DFT results

We ran DFT-r2SCAN on Ba6 Pd1 (space group Pnma, #62) (remark: the magnetic order is undecided) and found that its net moment per formula unit is 0.64 μB.